Computed values

## HfCuSn [Pnma]
r²SCAN results
volume of the unit cell (Z = 4): 217.8 Å³
volume per atom: 18.15 Å³

## Ba5Zn4Ga [P4/mmm]
r²SCAN results
volume of the unit cell: 338.3 Å³
number of atoms in the cell: 10

## Na2MnI2Br2 [Cmmm]
r2SCAN+U results
volume of the unit cell (Z = 2): 443.0 Å³

## Nb4B2SnS [P-6m2]
HSE12+SOC results
volume of the unit cell (Z = 1): 120.2 Å³